Calculated properties

PtNiCu2Al6 (Cm), iridium-for-platinum substitution (Ir_Pt), site fraction 1/4
functional: r2SCAN meta-GGA
electronic DOS in a window of about ±0.4 eV centered on the Fermi energy: 0.210 states/eV per atom

Cu2MgSiTe3S (Cm), vacancy on the sulfur sublattice (V_S), growth conditions giving the lowest defect formation energy
functional: r2SCAN+rVV10 with HSE06 band edges
defect formation energy of the 0 charge state for EF at the valence band edge: 1.63 eV
defect formation energy of the -1 charge state for EF at the valence band edge: 2.91 eV
defect formation energy of the -2 charge state for EF at the valence band edge: 4.48 eV

SrLaAsSe (R3m), hydrogen interstitial (H_i)
functional: r2SCAN+rVV10 with HSE06 band edges
(+1/-1) defect level above the top of the valence band: 1.12 eV
(+1/-1) defect level below the bottom of the conduction band: 0.25 eV

Cu5Sn (Cmmm), at p = 4 GPa
functional: r2SCAN meta-GGA
distance from tin to the furthest atom in its first coordination sphere: 2.677 Å
volume change: -2.683 %

LaPdAu4 (P-6m2)
functional: r2SCAN meta-GGA
principal EFG component Vzz at the La site: 12.7 ×10²¹ V/m²
La quadrupolar asymmetry parameter ηQ: 0.00
magnitude of the La quadrupole coupling constant: 63.4 MHz
position of the highest-frequency peak in the lanthanum NQR spectrum: 13.6 MHz
principal EFG component Vzz at the Pd site: -7.28 ×10²¹ V/m²
Pd quadrupolar asymmetry parameter ηQ: 0.00

Bi7Ta3O18 (P1)
functional: r2SCAN meta-GGA
remark: signs depend on the cell's orientation
linear EO (Pockels) coefficient r22: -1.27 pm/V
linear EO (Pockels) coefficient r31: -1.16 pm/V
linear EO (Pockels) coefficient r23: 1.16 pm/V
linear EO (Pockels) coefficient r43: -0.84 pm/V
linear EO (Pockels) coefficient r63: 0.78 pm/V
linear EO (Pockels) coefficient r41: 0.63 pm/V

PuNi2GeH (Cmcm)
functional: r2SCAN meta-GGA
unsigned on-site spin magnetic moment (Pu, w/ SOC): 4.41 μ_B

Zr4SnN3 (P63/mmc)
functional: r2SCAN meta-GGA
Im ε_inter at ħω = 3 eV: 9.0
Im ε_inter at ħω = 5 eV: 5.6

Y8GeSe3S3 (R-3m)
functional: r2SCAN meta-GGA
ρ × λ (worst axis): 48.8 ×10⁻¹⁶ Ω m²

Ba6AsS4 (Cmcm)
functional: r2SCAN+rVV10
PDOS(EF) of barium 5d orbitals per eV per atom of Ba: 0.26
PDOS(EF) of arsenic 4s orbitals per eV per atom of As: 0.005
PDOS(EF) of arsenic 4p orbitals per eV per atom of As: 0.048
PDOS(EF) of sulfur 3p orbitals per eV per atom of S: 0.014

Pd2MnGa (Fm-3m), at 20 GPa
functional: r2SCAN meta-GGA
V/N: 13.2 Å^3/atom

La2Si2O7 (P1), magnesium-for-lanthanum substitution (Mg_La), site at 0.06 0.53 0.48, multiplicity 1, Wyckoff letter a
functional: r2SCAN with HSE06 band edges
remark: further charges may be stable
luminescence band width at 300 K for capture of an electron by the defect with charge 0: 0.80 eV

BaInSn4 (Immm)
functional: SCAN+rVV10
V/N: 30.0 Å^3/atom

Ce12Re5C15 (P-62m)
functional: r2SCAN meta-GGA
Fermi-level DOS including spin-orbit effects: 0.87 per eV per atom

ScCo2Si (Fm-3m), double counting: fixed, bands: pbesol, kelvin: 600
functional: PBEsol+DMFT at 600 K with a fixed double counting
spectral weight on magnetic ions normalised to the total at the poorer edge of the DMFT energy gap, assigned 0 if there is no gap or a broad band sets it: 0.00 %

c-In2O3, fluorine interstitial complexed with a hafnium-for-indium substitution (F_i–Hf_In)
functional: HSE06 hybrid DFT
remark: Hf_In–F_i can rearrange into a lower defect; F_i(+1) can rearrange into a lower defect; F_i can rearrange into a lower defect
binding energy of the complex for Fermi level at the host's own trapped hole's level (> 0 is attractive): 0.35 eV